crystal	symmetry	case	theory	result
(010) C10H8N14Zn surface	P-1	top layer N (out of 3 N), then N (out of HN2), a half layer of H, HN (out of HN2), 2 N (out of 3 N) and H	r²SCAN+rVV10	outward relaxation of surface N atoms relative to the slab center 0.00 angstrom
(001) In2Y4O surface	P2_1/m	top layer In, then Y	r²SCAN	outward relaxation of surface In atoms relative to the slab center -0.18 angstrom
pyrite-type PtP2	Pa-3	(100) surface, ending in P over Pt	r²SCAN	outward relaxation of surface P atoms relative to the slab center -0.07 angstrom
(111) Rh3ScC surface	Pm-3m	top layer a half layer of C, then ScRh3	r²SCAN	outward relaxation of surface C atoms relative to the slab center -0.23 angstrom
(100) orthorhombic ZnSiN2 surface	-	top layer N, then ZnSi, N and N	r²SCAN	outward relaxation of surface N atoms relative to the slab center -0.02 angstrom
(100) LiHSO4 surface	P2_1/c	top layer H, then O and S	r²SCAN+rVV10	outward relaxation of surface H atoms relative to the slab center -0.01 angstrom
(010) GeV2O4F2 surface	Pnma	top layer F, then VO	r²SCAN+U	outward relaxation of surface F atoms relative to the slab center 0.90 angstrom
(101) Fe4Ta4Si7 surface	I4/mmm	top layer a half layer of Ta2Si2, then 2 Fe	r²SCAN	outward relaxation of surface Ta atoms relative to the slab center -0.35 angstrom; outward relaxation of surface Si atoms relative to the slab center -0.47 angstrom